Computed values

cubic RhSn2 (space group #225)
functional: r2SCAN+rVV10
cell volume (12 atoms): 252.6 Å³